wurtzite CdSe, uniaxial [1-100] strain of +1%; BEEF-vdW; energy relative to the unstrained cell 0.267 meV/atom; uniaxial stress, positive in tension 0.381 GPa
ordered Hf0.75Zr0.25Sb0.5As0.5 (space group #164), biaxially strained by +3% in the (10-10) plane; DFT (PBEsol); energy relative to the unstrained cell 21.07 meV/atom; mean in-plane stress, positive in tension 5.369 GPa
Ba4TiRuO8 (space group #65), uniaxial [010] strain of -1%; MACE-MPA-0 (machine-learned potential); energy relative to the unstrained cell 0.672 meV/atom; uniaxial stress, positive in tension -1.361 GPa
Cu3N (space group #221), biaxially strained by +1.6% in the (110) plane; MACE-MPA-0 (machine-learned potential); energy relative to the unstrained cell 3.184 meV/atom; mean in-plane stress, positive in tension 2.296 GPa
Pd6CoAl2 (space group Fmmm), +2% biaxial strain in the (001) plane, other dimensions held; DFT (PBEsol) (remark: doubtful); energy relative to the unstrained cell 12.80 meV/atom
MgZrN2 (space group R-3m), -1% biaxial strain in the (0001) plane; PET-OMat-S (machine-learned potential); energy relative to the unstrained cell 3.536 meV/atom; mean in-plane stress, positive in tension -4.920 GPa
MnGaGe (space group P4/nmm), -2.4% uniaxial strain along [100]; MACE-MPA-0 (machine-learned potential); energy relative to the unstrained cell 3.345 meV/atom; uniaxial stress, positive in tension -2.963 GPa
MgBe5S2Te4 (space group #156), +3% [0001] uniaxial strain, lateral dimensions fixed; PBEsol+D3(BJ); energy relative to the unstrained cell 8.009 meV/atom; uniaxial stress, positive in tension 4.197 GPa